Calculated properties

DFT (r2SCAN) gives MnCu₄Sn (space group F4̄3m) a Sn 5p PDOS per atom integrated over occupied states of 3.5 and a centroid of the occupied Sn 5p PDOS (EF = 0) of -3.82 eV.
DFT (LDA) predicts that NaInSnF6 (space group P312) (remark: doubtful: it relaxed to a cell whose proportions differ from the given one's by over 8%) has an average volume per atom of 16 Å³ per atom.